crystal	symmetry	functional	result
monoclinic SnZr₃S₈	C2/m, no. 12	rVV10	conventional cell volume 559.1 Å³; number of atoms in the cell 24; volume per atom 23.30 Å³
tetragonal Rb₃Ti₄F₁₆	P4̄m2, no. 115	r²SCAN	unit-cell volume 381.6 Å³; number of formula units Z 1; volume per atom 16.59 Å³